Computed values

Crystal & Space group & Functional & Result \\
\hline
InGa$_2$Al$_2$As$_5$ & #119 & PBEsol & cell volume (20 atoms) 476.5 Å³; volume per atom 23.83 Å³ \\
Sr$_2$RhAuN & #123 & PET-OMat-S (machine-learned potential) & volume of the unit cell (5 atoms) 112.0 Å³ \\
W & Fm-3m & WC & unit cell volume (4 atoms) 64.42 Å³; volume per atom 16.10 Å³ \\
Zn2SSe & P3m1 & PBEsol & volume of the unit cell (12 atoms) 249.6 Å³ \\
ordered Si$_{0.5}$Ge$_{0.5}$ & #40 & MACE-MPA-0 (machine-learned potential) & unit cell volume (16 atoms) 347.6 Å³ \\
VCrAl & #156 & r²SCAN & unit cell volume 41.04 Å³; number of atoms in the cell 3 \\
NaAgFe$_2$S$_4$ & #4 & r²SCAN & unit-cell volume (16 atoms) 338.1 Å³ \\
SbOF & #14 & PBE+D3(BJ) & cell volume V (12 atoms) 187.8 Å³ \\